First-principles data

| Compound | Symmetry | Theory | Result | experiment |
|---|---|---|---|---|
| V2AlC MAX phase | P63/mmc | r2SCAN | C_p(300 K) 78.0 J/(mol K); gravimetric heat capacity (T = 300 K) 0.554 J/g·K; electronic contribution to the heat capacity 1.6 J/(mol K) | - |
| monoclinic Ta2PdSe2S4 | C2/m | r²SCAN+rVV10 | E_hull 12 meV per atom; cohesion energy 5.23 eV/atom; electronic DOS g(E_F) 0.05 per eV per atom; bare Sommerfeld coefficient 1.08 mJ/(mol K²); density 6.72 g/cm^3; E_form (SOC) -0.910 eV/atom | - |
| orthorhombic Sc11Pt4Ga9 | Cmmm | r2SCAN | E_hull 26 meV per atom; cohesion energy 4.76 eV/atom; electronic DOS g(E_F) 0.43 per eV per atom; bare Sommerfeld coefficient 24.5 mJ/(mol K²); density 7.10 g/cm^3; E_form (SOC) -0.894 eV/atom | - |
| monoclinic Cs2Tl3Pb | C2/c | r2SCAN | E_hull 29 meV per atom; cohesion energy 1.94 eV/atom; electronic DOS g(E_F) 0.35 per eV per atom; bare Sommerfeld coefficient 4.98 mJ/(mol K²); density 6.82 g/cm^3; E_form (SOC) -0.247 eV/atom | - |
| Mo2Ni | I4/mmm | r2SCAN | E_hull 105 meV per atom; cohesion energy 5.22 eV/atom; electronic DOS g(E_F) 0.79 per eV per atom; bare Sommerfeld coefficient 5.61 mJ/(mol K²); density 10.01 g/cm^3 | - |
| orthorhombic NiAg5 | Cmmm | PBEsol+DMFT | Sommerfeld coefficient γ 10.212 mJ/(mol K²) | - |
| orthorhombic MnCr2TeO8 | Cmmm | r²SCAN+U | phonon contribution to the entropy (T = 50 K) 4 J/(mol K); phonon contribution to the entropy (T = 100 K) 26 J/(mol K); phonon contribution to the entropy (T = 200 K) 98 J/(mol K); phonon contribution to the entropy (T = 298 K) 170 J/(mol K); phonon contribution to the entropy (T = 600 K) 341 J/(mol K); phonon contribution to the entropy (T = 1000 K) 485 J/(mol K) | - |
| monoclinic Sc6ZnAl3 | P21/m | r2SCAN | E_hull 37 meV per atom; cohesion energy 4.01 eV/atom; electronic DOS g(E_F) 0.76 per eV per atom; bare Sommerfeld coefficient 17.8 mJ/(mol K²); density 3.41 g/cm^3 | - |
| tetragonal YPtB4 | I4/mmm | r2SCAN | E_hull 0.0 meV per atom; cohesion energy 6.43 eV/atom; electronic DOS g(E_F) 0.18 per eV per atom; bare Sommerfeld coefficient 2.52 mJ/(mol K²); density 8.17 g/cm^3; E_form (SOC) -0.669 eV/atom | - |
| tetragonal La2Y9Sc | P4/mmm | r2SCAN | E_hull 50 meV per atom; cohesion energy 4.03 eV/atom; electronic DOS g(E_F) 0.85 per eV per atom; bare Sommerfeld coefficient 24.1 mJ/(mol K²); density 4.62 g/cm^3 | - |
| rhombohedral Sc4NiCu2Ag | R-3m | r2SCAN | E_hull 13 meV per atom; cohesion energy 4.23 eV/atom; electronic DOS g(E_F) 0.69 per eV per atom; bare Sommerfeld coefficient 12.96 mJ/(mol K²); density 5.67 g/cm^3 | - |
| tetragonal Mg2HgZnS4 | I-42m | r2SCAN | molar heat capacity at constant volume at 50 K 50.4 J/(mol K); molar heat capacity at constant volume at 100 K 101.6 J/(mol K); molar heat capacity at constant volume at 200 K 159.2 J/(mol K); molar heat capacity at constant volume at 298 K 179.2 J/(mol K); molar heat capacity at constant volume at 600 K 194.4 J/(mol K); molar heat capacity at constant volume at 1000 K 197.6 J/(mol K) | - |
| graphite (carbon) (C) | P63/mmc | r²SCAN+rVV10 | density at room temperature 2.26 g/cm^3; static bulk modulus 38 GPa; bulk modulus of elasticity at 0 K 36 GPa; bulk modulus of elasticity at room temperature 34 GPa; C_p(300 K) 8.5 J/(mol K); gravimetric heat capacity (T = 300 K) 0.708 J/g·K | density = 3.51 g/cm³ (hexagonal diamond, theoretical density), bulk modulus = 34 GPa (graphite), heat capacity = 2.04 cal/(mol K) (graphite, 298 K) |
| monoclinic Y6SiAs2S3 | C2/m | r2SCAN | E_hull 18 meV per atom; cohesion energy 5.59 eV/atom; electronic DOS g(E_F) 0.25 per eV per atom; bare Sommerfeld coefficient 7.2 mJ/(mol K²); density 4.83 g/cm^3 | - |
| monoclinic Au3Sb2 | C2/c | r2SCAN | E_hull 46 meV per atom; cohesion energy 3.06 eV/atom; electronic DOS g(E_F) 0.37 per eV per atom; bare Sommerfeld coefficient 4.40 mJ/(mol K²); density 11.55 g/cm^3; E_form (SOC) 0.005 eV/atom | - |
| RbMnO4 | Pnma | r2SCAN | phonon contribution to the entropy (T = 50 K) 35.4 J/(mol K); phonon contribution to the entropy (T = 100 K) 76.8 J/(mol K); phonon contribution to the entropy (T = 200 K) 133.8 J/(mol K); phonon contribution to the entropy (T = 298 K) 175.2 J/(mol K); phonon contribution to the entropy (T = 600 K) 261.6 J/(mol K); phonon contribution to the entropy (T = 1000 K) 332.4 J/(mol K) | - |